DFT results

compound  space group  system  functional  result
antifluorite Li2O  -  biaxially strained by +1.2% in the (111) plane  PBEsol  min. optical phonon freq. at Γ (imag. as negative) 426.6 1/cm
antifluorite Na2S  -  -  PBEsol on HSE06 bands+SOC  isotropically averaged electron mobility μ_e at room temperature 84.58 cm² V⁻¹ s⁻¹; electron mobility (strain-plane average, 300 K) 84.58 cm² V⁻¹ s⁻¹; electron mobility perpendicular to the strained plane at room temperature 84.58 cm² V⁻¹ s⁻¹
rhombohedral Ba2CrO6Ta  R3m  -  r2SCAN  magnetic moment 0.00 μB/atom
tetragonal CoI2  P-4m2  -  r²SCAN+rVV10  max. atomic moment 2.39 μ_B; magnetization 0.00 T; energy advantage of parallel spin alignment over the best alternative arrangement -69 meV per magnetic atom